{"compound": "LiY2RuO6", "space_group": "P21/c", "method": "DFT-PBEsol", "remark": "not the ground state", "net magnetic moment per f.u. [μB]": 3.0}
{"compound": "B2 RhFe", "space_group": "Pm-3m", "method": "SCAN", "net magnetic moment per f.u. [μB]": 4.39}
{"compound": "cubic perovskite yttrium monoaluminate", "space_group": "Pm-3m", "method": "DFT-HSE06", "net magnetic moment per f.u. [μB]": 0.00}
{"compound": "Co2ZnSn", "space_group": "Fm-3m", "method": "r²SCAN+rVV10", "net magnetic moment per f.u. [μB]": 0.00}
{"compound": "Ag2PO3F", "space_group": "C2/c", "method": "DFT-r2SCAN", "net magnetic moment per f.u. [μB]": 0.00}
{"compound": "orthorhombic La5YMg6", "space_group": "Cmmm", "method": "DFT-r2SCAN", "net magnetic moment per f.u. [μB]": 0.1}
{"compound": "C10H14CuO4", "space_group": "P21/c", "method": "r²SCAN+rVV10", "net magnetic moment per f.u. [μB]": 1.00}
{"compound": "Cd4OTe3", "space_group": "I-42m", "method": "r²SCAN+rVV10", "net magnetic moment per f.u. [μB]": 0.00}